compound; space group; theory; energy above the hull (EAH) [meV per atom]; cohesive energy Ec [eV/atom]; total DOS at the Fermi energy [per eV per atom]; unrenormalized Sommerfeld coefficient γ0 [mJ/(mol K²)]; theoretical density [g/cm³]; energy of formation including the spin-orbit interaction [eV/atom]
Pt2 Sc1 Sr1 Zn2; P-3m1; r²SCAN; 30; 4.22; 0.69; 9.78; 8.81; -0.848